crystal; space group; system; method; remark; result
K2Li2ZrS4; C2/m; -; r2SCAN; -; "mean Bader basin volume (K) 21.1 Å³; mean Bader basin volume (Li) 3.3 Å³; mean Bader basin volume (Zr) 12.8 Å³; mean Bader basin volume (S) 33.2 Å³"
Fm-3m NdSe(100) on Ia-3 Sc2O3(100); -; -; r2SCAN+rVV10; -; "shortest distance across 2.25 Å; interface dipole 1.24 eV"
NiPtS4; C2/m; -; r2SCAN+rVV10; -; "shear modulus 31.3 GPa; Young's modulus 77.2 GPa; Poisson ratio 0.23; density 6.12 g/cm³; hydrostatic bulk modulus 19.6 GPa; universal anisotropy index 9.2"
Y2NbIr4Ge3; P-4m2; -; r2SCAN; -; "mean Bader charge (Y) 1.81 e; mean Bader charge (Nb) 1.25 e; mean Bader charge (Ir) -1.32 e; mean Bader charge (Ge) 0.14 e"
strontium hydrogen selenite (Sr(HSeO3)2); P-1; -; r2SCAN+rVV10; -; "electrons per atom (filled shells, H 1s) 0.3; band centre from the valence band top (filled shells, H 1s) -6.62 eV; electrons per atom (filled shells, Se 4p) 2.2; band centre from the valence band top (filled shells, Se 4p) -4.74 eV; electrons per atom (filled shells, O 2p) 4.9; band centre from the valence band top (filled shells, O 2p) -2.61 eV"
ordered Ba0.375Sr0.125Ca0.5; Pmn2_1; -; r2SCAN; -; "electrons per atom (filled shells, Ba 5p) 6.0; band centre from the Fermi level (filled shells, Ba 5p) -14.51 eV"
Zr2Bi2N; P-3m1; -; r2SCAN; -; bulk modulus 39 GPa
Pd4Cu3Sn; P4/mmm; -; r2SCAN; -; "unscreened plasma energy of free electrons 5.49 eV; least unscreened plasma energy over polarisations 5.28 eV; plasmonic quality −ε1/ε2 at 633 nm 0.59; sunlight absorbed by an opaque piece 35 %; daylight through a 10 nm film 31 %; width of hyperbolic range 0.00 eV"
ScVCo2Sb2; Pmn2_1; -; r2SCAN; -; "elastic constant (C44) 72.4 GPa; elastic constant (C55) 67.2 GPa; elastic constant (C66) 89.2 GPa"
Ca2ZrO4; Pbam; Zr interstitial, in the growth that favours it most; r2SCAN with HSE06 band edges; further charges may be stable; "formation energy with Fermi level at valence band top (charge +2) -2.79 eV; formation energy with Fermi level at valence band top (charge +1) 1.48 eV; formation energy with Fermi level at valence band top (charge 0) 6.32 eV"
ordered CdSe0.2S0.8; R3m; S interstitial; r2SCAN+rVV10 with HSE06 band edges; -; "transition level above valence band (+1/0) 0.31 eV; transition level below conduction band (+1/0) 1.40 eV"
Ta3ReS6Se2; Cm; P-on-Se substitution, 1 in 4; rVV10; -; density of states within about 0.4 eV of the Fermi level 0.366 states/eV per atom
NaCl(100)/Zn3P2(001); -; -; r2SCAN+rVV10; -; "work of separation 0.379 J/m²; shortest distance across 2.51 Å; interface dipole -0.652 eV"
La8Sb2SeS5; Fmmm; -; r2SCAN; -; mean distance from S to its 6 nearest neighbours 3.031 Å
SnTiO3; I4/m; -; r2SCAN; -; mean electron mass 1.08 m_e
Y4O4S3; Amm2; -; r2SCAN; -; "mean on site force constant (Y) 217 N/m; mean on site force constant (O) 186 N/m; mean on site force constant (S) 108 N/m"